Q: What does r2SCAN+rVV10 give for rubidium sodium palladium antimonide (RbNaPdSb2) [No. 63]?
A: The unit cell volume (20 atoms) is 603.2 Å³.

Task: estimate the r2SCAN+rVV10 result for Rb2Sc2SnSe5 [P21/m].
Answer: unit cell volume 604.2 Å³ and number of atoms in the cell 20

Task: estimate the DFT (r2SCAN) result for lead aluminum zirconium oxide (PbAl2ZrO6) [No. 155].
Answer: cell volume (hexagonal axes) 314.0 Å³, number of atoms in the cell 30 and volume per atom 10.47 Å³

Q: What does PET-MAD-S 1.6 (machine-learned potential) give for PbCdSn2Se4 [Pmmm]?
A: The unit cell volume (8 atoms) is 214.0 Å³.

Task: estimate the DFT (PBEsol) result for rock salt GaAs [No. 225].
Answer: unit cell volume (8 atoms) 149.4 Å³ and volume per atom 18.67 Å³

Q: What does EAM (force field) give for D022 Pd3Ta [No. 139]?
A: The unit cell volume is 125.9 Å³ and the number of formula units Z is 2.

Task: estimate the MACE-MPA-0 (machine-learned potential) result for Ag [No. 229].
Answer: conventional cell volume (2 atoms) 36.52 Å³

Q: What does DFT (r2SCAN) give for Sc2VN3 [C2/m]?
A: The cell volume V is 250.8 Å³, the number of formula units Z is 4 and the volume per atom is 10.45 Å³.